## SbBO3 (P2_1/c), 300 K
r2SCAN+rVV10 results
frequency at 50% cumulative lattice thermal conductivity for 100 nm grains: 54 cm^-1
frequency at 90% cumulative lattice thermal conductivity for 100 nm grains: 378 cm^-1